According to DFT-PBE, HfSi₂C₃ (P6₃mc) has a volume of the conventional unit cell of 147.4 Å³, a number of formula units Z of 2 and a volume per atom of 12.29 Å³.
According to DFT-PBEsol, Bi₂RuAlO₆ (R3̄) has a volume of the conventional unit cell (hexagonal axes, Z = 3) of 344.3 Å³.
At the PBE+D3 level, monoclinic InSe (C2/m) (remark: doubtful: it relaxed to a cell whose proportions differ from the given one's by over 8%) shows a volume of the conventional unit cell of 223.8 Å³ and a number of atoms in the cell of 8.
According to rev-vdW-DF2, GaTeSe5Cl3 (Cm) has a volume of the conventional unit cell of 725.2 Å³ and a number of formula units Z of 2.
According to DFT-r2SCAN, Cu₆SiGe (Pmm2) has a volume of the conventional unit cell of 96.21 Å³ and a number of atoms in the cell of 8.
According to r2SCAN+D4, Cu2HfI6 (P-3) has a volume of the conventional unit cell of 312.5 Å³ and a number of atoms in the cell of 9.
At the PET-OMat-S (machine-learned potential) level, Ag₂Cu₄BiAsSe₈ (Amm2) shows a volume of the conventional unit cell of 786.5 Å³ and a number of atoms in the cell of 32.
At the r2SCAN+D4 level, GeAs (P3m1) shows a volume of the conventional unit cell (8 atoms) of 189.1 Å³.